compound	symmetry	functional	result
In₃Sr	Pmmn	DFT-r2SCAN	average Sr Bader charge 1.34 e; average In Bader charge -0.45 e
WLi₆O₆	R3̄	DFT-r2SCAN	average Li Bader charge 0.89 e; average W Bader charge 3.12 e; average O Bader charge -1.42 e